Within DFT (r2SCAN), Sn₂PbCa₃ in #63 is found to have a cell volume V of 739.2 Å³ and a number of formula units Z of 4.
Within DFT-PBEsol, cubic ZrPbO₃ in #221 is found to have a cell volume V of 71.11 Å³, a number of formula units Z of 1 and a volume per atom of 14.22 Å³.
Zn₃CdS₄ in #160 was studied in DFT-PBEsol, where its cell volume V (hexagonal axes) equals 492.2 Å³ and its number of formula units Z equals 3.
Sr₃H₁₀B₂F₂ in #14 was studied in DFT (r2SCAN), where its cell volume V equals 747.3 Å³ and its number of atoms in the cell equals 68.
CaAgCdSi2 in I-4m2 was studied in DFT (r2SCAN), where its cell volume V equals 200.9 Å³ and its number of atoms in the cell equals 10.
Within PET-OMat-S (machine-learned potential), Hf2Fe6B in Fm-3m is found to have a cell volume V (36 atoms) of 439.7 Å³.
AgCsF₅ in #129 was studied in DFT (r2SCAN), where its cell volume V (14 atoms) equals 263.8 Å³.
Within DFT (LDA), Zn₃SnSe₃Te in #156 is found to have a cell volume V of 201.0 Å³, a number of atoms in the cell of 8 and a volume per atom of 25.13 Å³.
rhombohedral Sb₂Te₃ was studied in r2SCAN+rVV10, where its cell volume V (hexagonal axes) equals 492.6 Å³, its number of atoms in the cell equals 15 and its volume per atom equals 32.84 Å³.
PtNiAl3 in P3m1 was studied in MACE-MPA-0 (machine-learned potential), where its cell volume V (Z = 1) equals 75.55 Å³ and its volume per atom equals 15.11 Å³.
TaCu₂Se₄ in #111 was studied in r2SCAN+rVV10, where its cell volume V (7 atoms) equals 168.4 Å³ and its volume per atom equals 24.06 Å³.
Rh₃Ni₄ in #139 was studied in DFT (r2SCAN), where its cell volume V equals 170.4 Å³, its number of formula units Z equals 2 and its volume per atom equals 12.17 Å³.